Simulation summary

CoZr3S6 (R-3) by DFT (r2SCAN) => shear modulus 44.2 GPa, Young's modulus 109 GPa, Poisson ratio 0.23, density 4.40 g/cm³, hydrostatic bulk modulus 66.7 GPa, universal anisotropy index 0.55
CdIn2S4 (Fd-3m) by hybrid DFT (HSE06) => theoretical least direct gap 2.36 eV, density 4.81 g/cm³, energy above competing phases -28 meV/atom [experiment: smallest direct gap 2.47 eV (300 K, photovoltaic effect), density 4.93 g/cm³ (spinel)]
AuMgCa (Pnma), (100) surface plane, terminated by Ca over Mg by DFT (r2SCAN) => outer atoms move out from slab middle (Ca) -0.13 Å
CrScAs2 (R-3m), (11-20) surface plane, slab thickness = 7.5 Å by DFT (PBEsol) => work function 4.5 eV
HfTiN2 (R-3m) by DFT (r2SCAN) => plasma energy (a) 7.4 eV, plasma energy (c) 6.4 eV
PtPdLa4I2 (P2/m) by r2SCAN+rVV10 => absorption of a small sphere in water (400 to 700 nm) 23 μm²/μm³, absorption of a small sphere in water (700 to 1350 nm) 8.8 μm²/μm³
TaLiO2 (P63/mmc), temperature: 300 K by DFT (r2SCAN) => median speed (heat carriers along the best direction) 3.0 km/s, median lifetime (heat carriers along the best direction) 11 ps
ZrNi metallic glass (atomic ratio Zr:Ni = 75:25) by DFT (r2SCAN) (remark: a learned potential made the glass; this method failed its lab check) => total thermal conductivity (100 K) 2.06 W/(m K), total thermal conductivity (150 K) 2.90 W/(m K), total thermal conductivity (200 K) 3.72 W/(m K), total thermal conductivity (250 K) 4.52 W/(m K), total thermal conductivity (400 K) 6.94 W/(m K), total thermal conductivity (500 K) 8.56 W/(m K)
Al2Co4WTa (P4/mmm) by PBEsol+DMFT => largest lasting moment of a d shell in the paramagnet 0.518 μB, largest instantaneous moment of a d shell 1.461 μB, mass enhancement of the quasiparticles 1.842
C7H6ClNO4S (P-1) by r2SCAN+rVV10 => energy above hull 441 meV/atom, cohesive energy 4.67 eV/atom, density 1.84 g/cm³
ErCl3 (C2/m) by r2SCAN+rVV10 => electron mass within layers 1.2 m_e, electron density of states mass 1.7 m_e, effective density of conduction states at 300 K 5.4e+19 per cm³, distance to the next conduction band 0.16 eV, hole mass 2.0 m_e, hole mass within layers 5.2 m_e
Np3PbK2S8 (R3m) by r2SCAN+rVV10 => nearest neighbours (Np–S) 2.63 Å, nearest neighbours (Pb–S) 2.72 Å, nearest neighbours (K–S) 3.01 Å
Zn4AgMg (F-43m) by DFT (r2SCAN) => plasma frequency 6.31 eV, rms Fermi velocity 9.82 ×10⁵ m/s, resistivity times mean free path 12.9 ×10⁻¹⁶ Ω m²
Zn4K3RbCl12 (R32) by r2SCAN+rVV10 => field gradient Vzz (Rb) 0.46 ×10²¹ V/m², field gradient's asymmetry (Rb) 0.00, quadrupole coupling size (Rb) 1.48 MHz, highest NQR line (Rb) 0.739 MHz, field gradient Vzz (K) 0.23 ×10²¹ V/m², field gradient's asymmetry (K) 0.95
CaPdZnSi2 (I-4m2) by DFT (r2SCAN) => phonon energy below which half of the resistivity at 77 K lies 13 meV
Cd2TeSe (P3m1), temperature: 300 K by r2SCAN+rVV10 => cubic forces at classical thermal displacements percent of harmonic 25, four phonon percent of heat carrying phonons scattering 33, tunnelling percent of conductivity 2